Calculated properties

compound; symmetry; theory; result
CdS3Zn2; P63mc; PET-OMat-S (machine-learned potential); unit-cell volume (Z = 2) 265.3 Å³
Hf11N24Zr7; Amm2; HSE06; "conventional cell volume 1004 Å³; number of atoms in the cell 84"
Ta3SiGe4; P-43m; r2SCAN; volume of the conventional unit cell (8 atoms) 193.0 Å³
Ca3H2La8N9; C2/m; r²SCAN+rVV10; "cell volume (Z = 2) 782.8 Å³; volume per atom 17.79 Å³"
Li2PdS2; Immm; r2SCAN; "unit-cell volume 183.1 Å³; number of atoms in the cell 10"
CdInSc2; Fm-3m; BEEF-vdW; "unit-cell volume 362.1 Å³; number of formula units Z 4"
delta-AuSn; P63/mmc; PET-OMat-S (machine-learned potential); "volume of the unit cell 95.45 Å³; number of formula units Z 2; volume per atom 23.86 Å³"
Heusler AlNi2Ti; -; EAM (force field); "unit cell volume (Z = 4) 222.7 Å³; volume per atom 13.92 Å³"
Ge2InLa; P42mc; r2SCAN; unit cell volume (Z = 2) 195.8 Å³
AlGeY; P-62m; r2SCAN; unit-cell volume (Z = 3) 182.8 Å³
Hf3Si5; P-62m; LAK; "unit cell volume (Z = 1) 131.2 Å³; volume per atom 16.40 Å³"
titanium orthosilicate; P-3m1; PET-OMat-S (machine-learned potential); "unit cell volume 247.0 Å³; number of atoms in the cell 12"
GaScSe3TeZn; P1; r2SCAN; "unit cell volume 197.6 Å³; number of formula units Z 1"
strontium monoxide; P63/mmc; PET-MAD-S 1.6 (machine-learned potential); volume of the conventional unit cell (Z = 2) 67.70 Å³
MoNbW2; Imm2; OFR2; "cell volume (16 atoms) 257.2 Å³; volume per atom 16.07 Å³"
Na2SeS; P63mc; HSE06; volume of the conventional unit cell (8 atoms) 190.8 Å³
Zn3Al2S6; R3; HSE06; volume of the conventional unit cell (hexagonal axes, Z = 3) 695.0 Å³
SnS2; I4/m; PBEsol; "unit cell volume 637.0 Å³; number of formula units Z 8"
BCuRh2Sc; P4/mmm; LDA; cell volume (5 atoms) 64.61 Å³
AgCu3Pt4Sb8; P-3m1; MACE-MPA-0 (machine-learned potential); "unit-cell volume 343.4 Å³; number of atoms in the cell 16"
Cl18Cs2EuTa6; R-3; r²SCAN+rVV10; unit cell volume (hexagonal axes, Z = 3) 2002 Å³
Cu2SeSnTe2; Cmc21; PBEsol; unit cell volume (Z = 4) 629.3 Å³
O6RbVW; Ima2; PBE+U; unit cell volume (36 atoms) 537.8 Å³
TiW; Pm-3m; MACE-MPA-0 (machine-learned potential); cell volume V (2 atoms) 31.76 Å³